DFT results

Crystal, Symmetry, System, Method, Calculated minimum direct band gap [eV]
silver scandium sulfide (AgScS2), P3m1, fixed AgAlS2 cell, DD-RSH-CAM, 2.369
GeTiO4, Cc, (100)-plane biaxial strain: -1%, r²SCAN+D3(BJ)-ATM+SOC, 4.836
sodium thallium zinc sulfide (NaTlZnS2), C2/m, fixed NaTlCdS2 cell, evGW0@PBEsol, 2.298
ordered BeCdSe0.5Te1.5, Fmm2, -, DFT-r2SCAN, 1.831